First-principles data

Q: What does r2SCAN+SOC give for orthorhombic calcium gold phosphide (CaAuP) (space group Cmcm, orthorhombic)?
A: The calculated energy band gap is 0.00 eV.

Q: What does HSE06 give for Yb on Si's site in amorphous Si3N4 (remark: this method missed its lab check in oxides; a learned potential made the glass)?
A: The std. dev. over sites, vertical level vs. VBM, 0 → -1 is 0.72 eV and the std. dev. over sites, vertical level vs. VBM, -2 → -1 is 0.56 eV.